Calculated properties

r2SCAN run on BaSrGe3 in Cmmm finished: distance to the convex hull = 91 meV per atom, cohesive energy (E_coh) = 3.67 eV per atom, total density of states (TDOS) at E_F = 0.23 per eV per atom, unrenormalized Sommerfeld coefficient γ_0 = 2.65 mJ/(mol K²), crystal density = 4.74 g/cm³
r²SCAN+rVV10 run on AuBa₆P₂ in C2/m, no. 12 finished: distance to the convex hull = 47 meV per atom, cohesive energy (E_coh) = 3.53 eV per atom, total density of states (TDOS) at E_F = 0.45 per eV per atom, unrenormalized Sommerfeld coefficient γ_0 = 9.45 mJ/(mol K²), crystal density = 4.15 g/cm³, SOC-corrected formation energy = -0.834 eV per atom
r2SCAN run on MgHf2Zn6 in P6/mmm finished: distance to the convex hull = 37 meV per atom, cohesive energy (E_coh) = 2.80 eV per atom, total density of states (TDOS) at E_F = 0.34 per eV per atom, unrenormalized Sommerfeld coefficient γ_0 = 7.29 mJ/(mol K²), crystal density = 8.64 g/cm³, SOC-corrected formation energy = -0.217 eV per atom
r2SCAN run on NiMgCaGe₂ in I4̄m2, no. 119 finished: distance to the convex hull = 92 meV per atom, cohesive energy (E_coh) = 3.69 eV per atom, total density of states (TDOS) at E_F = 0.38 per eV per atom, unrenormalized Sommerfeld coefficient γ_0 = 4.45 mJ/(mol K²), crystal density = 4.82 g/cm³
r2SCAN run on TiHoSi in P4/nmm, no. 129 finished: distance to the convex hull = 0.0 meV per atom, total density of states (TDOS) at E_F = 0.41 per eV per atom, unrenormalized Sommerfeld coefficient γ_0 = 2.88 mJ/(mol K²), crystal density = 6.57 g/cm³, total mag. moment w/o 4f contribution = 0.48 μB per formula unit
r2SCAN run on Fe2Sn in Pnma finished: distance to the convex hull = 196 meV per atom, cohesive energy (E_coh) = 4.00 eV per atom, total density of states (TDOS) at E_F = 0.75 per eV per atom, unrenormalized Sommerfeld coefficient γ_0 = 5.31 mJ/(mol K²), crystal density = 8.50 g/cm³, SOC-corrected formation energy = 0.197 eV per atom
r2SCAN run on Bi₂Pt₇RhSb₂ in I4/mmm, no. 139 finished: distance to the convex hull = 46 meV per atom, cohesive energy (E_coh) = 4.80 eV per atom, total density of states (TDOS) at E_F = 0.65 per eV per atom, unrenormalized Sommerfeld coefficient γ_0 = 18.4 mJ/(mol K²), crystal density = 14.16 g/cm³, SOC-corrected formation energy = -0.176 eV per atom
r²SCAN+rVV10 run on PaHBrCl in R3m, no. 160 finished: distance to the convex hull = 1 meV per atom, cohesive energy (E_coh) = 4.44 eV per atom, total density of states (TDOS) at E_F = 0.04 per eV per atom, unrenormalized Sommerfeld coefficient γ_0 = 0.40 mJ/(mol K²), crystal density = 6.55 g/cm³, SOC-corrected formation energy = -1.421 eV per atom
r2SCAN run on TaSn in P213 finished: distance to the convex hull = 109 meV per atom, cohesive energy (E_coh) = 5.56 eV per atom, total density of states (TDOS) at E_F = 0.34 per eV per atom, unrenormalized Sommerfeld coefficient γ_0 = 1.62 mJ/(mol K²), crystal density = 12.51 g/cm³, SOC-corrected formation energy = 0.040 eV per atom
r2SCAN run on Y4ZrCo5 in P4/mmm finished: distance to the convex hull = 17 meV per atom, cohesive energy (E_coh) = 4.72 eV per atom, total density of states (TDOS) at E_F = 0.43 per eV per atom, unrenormalized Sommerfeld coefficient γ_0 = 10.0 mJ/(mol K²), crystal density = 6.56 g/cm³
r2SCAN run on Co₅Fe₅V₂Y in Imm2, no. 44 finished: distance to the convex hull = 150 meV per atom, cohesive energy (E_coh) = 4.68 eV per atom, total density of states (TDOS) at E_F = 0.84 per eV per atom, unrenormalized Sommerfeld coefficient γ_0 = 25.9 mJ/(mol K²), crystal density = 7.55 g/cm³
r2SCAN run on ScMn3Ni8 in P3m1 finished: distance to the convex hull = 48 meV per atom, cohesive energy (E_coh) = 4.50 eV per atom, total density of states (TDOS) at E_F = 1.00 per eV per atom, unrenormalized Sommerfeld coefficient γ_0 = 28.2 mJ/(mol K²), crystal density = 7.60 g/cm³